Simulation summary

In the lab, K2SO4 (Pnma) shows a = 5.77 Å (oP28, on the paper's own axes). K2SO4 (space group Pnma) was studied in PBEsol, where its cell parameter a equals 7.451 angstrom, its b-axis length equals 5.747 angstrom and its c lattice constant equals 10.052 angstrom.
Within r²SCAN, the (111) surface plane of ZrMo2N4 (zirconium molybdenum nitride) (space group Cc) (remark: may be polar) is found to have an E_surf of 2.62 J/m^2.
Within r²SCAN, the La-In-Sn compound La6In5Sn (space group Cmmm) is found to have a formation energy of -0.67 eV/atom.
Ca3CoIrO6 (calcium cobalt iridium oxide) (space group R-3c) was studied in r²SCAN, where its size of the spin moment per cobalt atom with spin-orbit interaction included equals 2.62 μ_B.
Within r²SCAN, CsPbCuF6 (cesium lead copper fluoride) (space group Imma) is found to have a ΔE_hull of 51 meV atom⁻¹, an energy of cohesion of 3.73 eV/atom, a ρ of 5.43 g/cm³ and a SOC-corrected formation energy of -2.283 eV/atom.
Ag2HgSnTe2Se2 (space group C2) was studied in r2SCAN with spin–orbit coupling (remark: The undoped crystal's own electrons and holes change the coefficient by 10 μV/K or more up to 10¹⁹ per cm³ at 300 K, up to 10¹⁹ at 600 K and up to 10²⁰ at 900 K, and the second set's often at heavier doping and lower temperature too. Those values, of which some even have their sign reversed, hang on the gap, and on giving electrons and holes the same relaxation time. r2SCAN usually makes a gap too narrow. HSE06 gives these bands a gap of 0.32 eV), where its S (undoped, third-best conducting axis, 300 K) equals -114 μV/K, its S (undoped, third-best conducting axis, 600 K) equals -107 μV/K and its S (undoped, third-best conducting axis, 900 K) equals -122 μV/K.
CaAl2C2 (space group P-3m1) was studied in r2SCAN with spin–orbit coupling (remark: The undoped crystal's own electrons and holes change the coefficient by 10 μV/K or more up to 10¹⁸ per cm³ at 900 K, and the second set's often at heavier doping and lower temperature too. Those values hang on the gap, and on giving electrons and holes the same relaxation time. r2SCAN usually makes a gap too narrow. HSE06 gives these bands a gap of 1.59 eV), where its Sa (undoped, 600 K) equals -507 μV/K, its Sa (undoped, 900 K) equals -389 μV/K, its thermopower S (undoped, c direction, 600 K) equals 334 μV/K and its thermopower S (undoped, c direction, 900 K) equals 252 μV/K.
TiNiC (titanium nickel carbide) (space group P-62m) was studied in r²SCAN, where its plasma frequency ωp equals 1.73 eV, its Fermi velocity vF (rms) equals 2.26 ×10⁵ m/s, its figure of merit ρ0λ equals 44.6 ×10⁻¹⁶ Ω m², its minimum plasma frequency equals 1.46 eV, its maximum Drude plasma frequency equals 2.16 eV and its ρλ along the most favorable axis equals 31.9 ×10⁻¹⁶ Ω m².
Cu2Ge2Te3 (space group Cm) was studied in r2SCAN+rVV10, where its net magnetic moment μ equals 0.00 μB/atom.
the Co-Ru-Ga compound CoRuGa2 (space group P4/mmm) was studied in r²SCAN, where its interband ε2 at 0.5 eV equals 44, its interband ε2 at 0.75 eV equals 33, its interband ε2 at 1 eV equals 25, its interband ε2 at 1.25 eV equals 25, its interband ε2 at 1.5 eV equals 19 and its interband ε2 at 2 eV equals 15.
KCu(SO4)2 (space group C2/m) was studied in r²SCAN, where its ΔE_hull equals 46 meV atom⁻¹, its energy of cohesion equals 4.18 eV/atom and its ρ equals 3.03 g/cm³.
Within r²SCAN, TlRhF4 (space group C2/c) is found to have a rigidity modulus of 19.8 GPa, a Young's modulus of 52.4 GPa, a Poisson's ratio σ of 0.32, a ρ of 7.15 g/cm³, a bulk modulus B of 48.6 GPa and an AU of 4.6.
The Li_Ga–S_O complex in beta-gallium(III) oxide was studied in r²SCAN, where its lowest energy found relative to the nearest-neighbour configuration for defects 3.3 Å apart in charge state -2 equals 0.37 eV, its lowest energy found relative to the nearest-neighbour configuration for defects 3.55 Å apart in charge state -2 equals 0.36 eV, its lowest energy found relative to the nearest-neighbour configuration for defects 4.29 Å apart in charge state -2 equals 0.45 eV and its lowest energy found relative to the nearest-neighbour configuration for defects 4.49 Å apart in charge state -2 equals 0.36 eV.
Within r2SCAN shifted to the HSE06 gap with spin–orbit coupling, FrTlTe2 (francium thallium telluride) (space group I4/mcm) is found to have a calculated blueshift of the absorption onset from the bandgap of 1.03 eV, a direct absorption onset at α = 10 μm⁻¹ of 1.88 eV, an α at 589 nm (direct transitions only) of 21 per μm and a η_max of an ideal 0.5 μm thick solar cell (direct transitions only) of 7.6 %.
RhB (rhodium monoboride) (space group I41md) was studied in r²SCAN, where its calculated band gap equals 0.00 eV.
Ba(ClO3)2·H2O (space group C2/c) was studied in r²SCAN, where its electron m* at 2° relative to the a–b plane normal equals 1.4 m_e, its electron effective mass me* at 2° from a equals 2.6 m_e and its me*[010] equals 19 m_e.
Cu3Ga3SiSe8 (space group P-4) was studied in r²SCAN, where its rigidity modulus equals 30.3 GPa, its Young's modulus equals 77.5 GPa, its Poisson's ratio σ equals 0.28, its ρ equals 5.23 g/cm³, its bulk modulus B equals 57.9 GPa and its AU equals 0.80.
Within Boltzmann transport at a constant relaxation time (r2SCAN's bands fitted to HSE06's, with spin-orbit coupling), CsNaSn2Sb2 (space group P3m1) (temperature: 600, bands: hse06) is found to have a S (undoped, T = 600 K) of -58 μV/K.
Within r²SCAN, the Ca-Pd-Zn compound CaPd2Zn3 (space group P6/mmm) is found to have a magnitude of the Pd quadrupole coupling constant of 12.4 MHz, a maximum palladium nuclear quadrupole resonance (NQR) frequency of 3.71 MHz, a principal EFG component Vzz at the Zn site of 7.03 ×10²¹ V/m², a Zn-site field-gradient asymmetry parameter of 0.48, a magnitude of the Zn quadrupole coupling constant of 20.7 MHz and a maximum zinc nuclear quadrupole resonance (NQR) frequency of 5.97 MHz.
Within r²SCAN, CuZn2GaTe4 (copper zinc gallium telluride) (space group I-4) is found to have a ρ of 5.75 g/cm³, a signed distance to the hull of all other phases (positive above) of 6 meV atom⁻¹ and an energy of cohesion of 2.79 eV/atom.
In2AlGaP2Sb2 (space group Cm) (-2.4% biaxial strain in the (010) plane, other dimensions held) was studied in r²SCAN, where its lowest Γ-point phonon frequency excluding acoustic modes (imaginary reported as negative) equals 39.59 cm-1.
Within HSE06, Li2SnF6 (lithium hexafluorostannate) (space group P-31m) is found to have a calculated band gap of 7.88 eV.
Within r2SCAN shifted to the HSE06 gap with spin–orbit coupling, Li2GeAt4 (space group C2/m) is found to have a zero-frequency electronic refractive index of 2.85, a high-frequency dielectric constant ε∞ of 8.15, a real refractive index (589 nm) of 3.63, a zero-frequency electronic birefringence Δn(0) of 0.141, a birefringence at 589 nm of 0.423 and a direct absorption onset at α = 1 μm⁻¹ of 1.59 eV.
The (10-17) surface of SrLa2Si2S2 (space group R-3m) was studied in PBEsol, where its work function Φ equals 2.85 eV.